Task: estimate the DFT-r2SCAN result for the (010) surface of HoNiAl4 (Cmcm).
Answer: r2SCAN energy change on adsorption of H2S without dissociation -0.87 eV